SCAN run on lithium cadmium gallium sulfide (LiCd2GaS4) (I-42m) (remark: doubtful: it includes the strain energy of another functional's geometry) finished: E_form = -1.00 eV per atom